Calculated properties

Formula; Symmetry; Method; Result
GdNiIn2; Cmcm; PBEsol; "unit cell volume (16 atoms) 325.0 Å³; volume per atom 20.31 Å³"
Sc4C7; P2_1/c; r2SCAN; "volume of the conventional unit cell 260.7 Å³; number of atoms in the cell 22; volume per atom 11.85 Å³"